Formula  Theory  Remark  κ_min (Cahill-Pohl, 300 K) [W m⁻¹ K⁻¹]  Cahill–Pohl κ_min in the high-temperature limit [W m⁻¹ K⁻¹]  P-wave velocity VP [km/s]  S-wave velocity [km/s]
a-As50S50  r²SCAN+rVV10  a learned potential made the glass; its conductivities tend to be high  0.32  0.32  2.50  1.33
amorphous 41.9Al2O3·29.1La2O3·29.1BaO  r²SCAN+rVV10  a learned potential made the glass  0.81  0.89  4.87  2.51